[PBEsol+DMFT] Mg2VTaN4 (P2/m), on the lattice of Mg2TiTaN4: Sommerfeld constant = 45.696 mJ/(mol K²)
[PBEsol+DMFT] B2 CoSi, +1% uniaxial strain along [111]: Sommerfeld constant = 6.486 mJ/(mol K²); vs experiment: unstrained CoSi (P213): Sommerfeld coefficient 1.3 mJ/(mol K²)
[PBEsol+DMFT] LaYRhCu (F-43m), (110) surface, 9.9 Å film: Sommerfeld constant = 8.480 mJ/(mol K²)
[PBEsol+DMFT] CoWAs2 (P63/mmc): Sommerfeld constant = 6.496 mJ/(mol K²)
[PBEsol+DMFT] CaRhAs (P213), at 6 GPa: Sommerfeld constant = 1.641 mJ/(mol K²)
[PBEsol+DMFT] VPtGa (P63/mmc) (remark: not the ground state): Sommerfeld constant = 16.845 mJ/(mol K²)
[PBEsol+DMFT] HfTaNi4Si4 (Cmmm), at 10 GPa: Sommerfeld constant = 10.37 mJ/(mol K²)
[PBEsol+DMFT] CoCu11 (C2/m), +1.5% biaxial strain in the (010) plane: Sommerfeld constant = 50.57 mJ/(mol K²)
[PBEsol+DMFT] V2SiSb3 (P-4m2): Sommerfeld constant = 11.118 mJ/(mol K²)
[PBEsol+DMFT] Rh3NiGa2 (P4/mmm), (110) facet, 4.2 Å film: Sommerfeld constant = 20.106 mJ/(mol K²)
[PBEsol+DMFT] Ni5SnS2 (I4/mmm), on the lattice of Ni5GeS2: Sommerfeld constant = 12.592 mJ/(mol K²)
[PBEsol+DMFT] MoRh3Co2 (P-6m2): Sommerfeld constant = 75.72 mJ/(mol K²)
[PBEsol+DMFT] Zr4Ir2Co (R-3m), at 4 GPa: Sommerfeld constant = 24.374 mJ/(mol K²)
[PBEsol+DMFT] NbO2 (Pa-3): Sommerfeld constant = 9.765 mJ/(mol K²)
[PBEsol+DMFT] δ-Al3Ni2 (P-3m1): Sommerfeld constant = 3.360 mJ/(mol K²)
[PBEsol+DMFT] TaIrRhZn (I-4m2), +0.75% uniaxial strain along [001]: Sommerfeld constant = 2.864 mJ/(mol K²)